Calculated properties

compound & space group & method & remark & Pugh's ratio B/G & longitudinal sound velocity [km/s] & transverse elastic wave velocity v_t [km/s] & Debye sound velocity v_D [km/s] & θ_D [K] & minimum lattice thermal conductivity [W/m·K] \\
\hline
ordered Zr₀.₇₅Ti₀.₂₅Zn & No. 123 & r²SCAN & metallic, and in good metals electrons carry most of the heat & 2.13 & 5.17 & 2.78 & 3.10 & 355 & 0.88 \\
YRu2GeC & Cmcm & r²SCAN & metallic, and in good metals electrons carry most of the heat & 2.51 & 5.87 & 3.00 & 3.36 & 400 & 1.1 \\
Nb₅Mo₄Zn & No. 123 & r²SCAN & metallic, and in good metals electrons carry most of the heat & 2.78 & 5.79 & 2.86 & 3.21 & 375 & 0.99 \\
Ca₄Ag₂N & No. 141 & r²SCAN & metallic, and in good metals electrons carry most of the heat & 2.24 & 4.30 & 2.28 & 2.54 & 263 & 0.60 \\
SrLa₂SnN₄ & No. 63 & r²SCAN & - & 2.37 & 5.08 & 2.64 & 2.96 & 334 & 0.83 \\
Pd2ZnAl & Fm-3m & r²SCAN & metallic, and in good metals electrons carry most of the heat & 3.92 & 4.98 & 2.17 & 2.45 & 303 & 0.89 \\
CdP₄ & No. 14 & r²SCAN & - & 1.98 & 5.32 & 2.92 & 3.26 & 353 & 0.82 \\
MgNiRhSn & No. 216 & r²SCAN & metallic, and in good metals electrons carry most of the heat & 5.20 & 4.66 & 1.82 & 2.07 & 249 & 0.76 \\
MgHfIr₂ & No. 123 & r²SCAN & metallic, and in good metals electrons carry most of the heat & 2.28 & 4.41 & 2.32 & 2.60 & 306 & 0.79 \\
TaMoIr₂ & No. 123 & r²SCAN & metallic, and in good metals electrons carry most of the heat & 2.09 & 5.34 & 2.89 & 3.22 & 386 & 1.0 \\
BaSrSiO₄ & No. 11 & r²SCAN & - & 2.56 & 4.34 & 2.20 & 2.46 & 291 & 0.77 \\
C13H22O & P21 & r2SCAN+rVV10 & - & 2.37 & 3.52 & 1.83 & 2.05 & 309 & 1.0 \\
La₅NiTe₂ & No. 55 & r2SCAN+rVV10 & metallic, and in good metals electrons carry most of the heat & 2.10 & 3.42 & 1.84 & 2.06 & 197 & 0.41 \\
Zr2TiAl & Fm-3m & r²SCAN & metallic, and in good metals electrons carry most of the heat & 2.52 & 5.46 & 2.79 & 3.12 & 342 & 0.83 \\
Ti₅Mn₃ & No. 123 & r²SCAN & metallic, and in good metals electrons carry most of the heat & 3.15 & 5.46 & 2.58 & 2.90 & 355 & 1.0 \\
Mg₂TaN₃ & No. 12 & r²SCAN & - & 1.34 & 7.42 & 4.54 & 5.01 & 684 & 1.9 \\
RuIrPdPt & No. 99 & r²SCAN & metallic, and in good metals electrons carry most of the heat & 2.03 & 5.21 & 2.84 & 3.17 & 387 & 1.0 \\
Mn₆OF₁₁ & No. 5 & r2SCAN+U & - & 3.19 & 6.05 & 2.85 & 3.20 & 408 & 1.2 \\
NaAgC₂ & No. 123 & r²SCAN & - & 2.07 & 4.44 & 2.40 & 2.68 & 303 & 0.74 \\
LaAg3Al & I4mm & r²SCAN & metallic, and in good metals electrons carry most of the heat & 5.65 & 3.54 & 1.34 & 1.52 & 161 & 0.44 \\
Zr2Mn3Si4 & P21/c & r²SCAN & metallic, and in good metals electrons carry most of the heat & 1.40 & 6.37 & 3.85 & 4.25 & 516 & 1.3 \\
SrFePdAs₂ & No. 119 & r²SCAN & metallic, and in good metals electrons carry most of the heat & 2.46 & 3.83 & 1.97 & 2.20 & 241 & 0.58 \\
La₂PtSi₂ & No. 12 & r²SCAN & metallic, and in good metals electrons carry most of the heat & 1.93 & 4.24 & 2.35 & 2.61 & 271 & 0.60 \\
C36 Laves phase TiCr₂ & - & r²SCAN & metallic, and in good metals electrons carry most of the heat & 2.76 & 7.04 & 3.48 & 3.90 & 491 & 1.4 \\
KCoP₃O₉ & No. 188 & r2SCAN+U & - & 2.01 & 6.18 & 3.38 & 3.77 & 472 & 1.3 \\
BaSrBi2O6 & P21 & r²SCAN & - & 2.24 & 4.86 & 2.57 & 2.88 & 339 & 0.87 \\
MgAg₆Zn₅ & No. 71 & r²SCAN & metallic, and in good metals electrons carry most of the heat & 3.61 & 3.95 & 1.78 & 2.01 & 238 & 0.66 \\
ZrFe₂Si₂ & No. 139 & r²SCAN & metallic, and in good metals electrons carry most of the heat & 1.95 & 6.70 & 3.69 & 4.12 & 505 & 1.3 \\
C₇H₅CdN₃S₂ & No. 14 & r2SCAN+rVV10 & - & 2.37 & 3.37 & 1.75 & 1.96 & 248 & 0.69 \\
CuMg₁₄ZnO₁₆ & No. 123 & r²SCAN & - & 1.39 & 9.06 & 5.49 & 6.07 & 858 & 2.5 \\
Ba₃InGaSi₂ & No. 44 & r²SCAN & metallic, and in good metals electrons carry most of the heat & 1.60 & 3.75 & 2.19 & 2.43 & 227 & 0.45 \\
ordered Sb₂Se₁.₅S₁.₅ & No. 11 & r2SCAN+rVV10 & - & 1.90 & 2.99 & 1.66 & 1.85 & 185 & 0.40 \\